{"compound": "MgTiO3 (magnesium titanate)", "space_group": "R-3c", "method": "RPA@r²SCAN", "formation energy [eV atom⁻¹]": -3.07, "experimental value": "MgTiO3 (R-3): formation enthalpy -1572.6 kJ/mol (298.15 K, solution calorimetry)"}
{"compound": "C3NbW2", "space_group": "P-6m2", "method": "PBEsol", "formation energy [eV atom⁻¹]": -0.28}
{"compound": "Y4AlGaN6", "space_group": "C2/m", "method": "r2SCAN", "formation energy [eV atom⁻¹]": -1.38}
{"compound": "AmO2Rb", "space_group": "P63/mmc", "method": "r2SCAN", "formation energy [eV atom⁻¹]": -2.54}